Calculated properties

* AlSiP (Pmn2$_{1}$, no. 31): HSE06 with spin-orbit coupling where it matters, at 300 K HSE06 hole DOS mass 0.87 m0
* InCuSeS (I2$_{1}$2$_{1}$2$_{1}$, no. 24): HSE06 with spin-orbit coupling where it matters, at 300 K HSE06 hole DOS mass 1.09 m0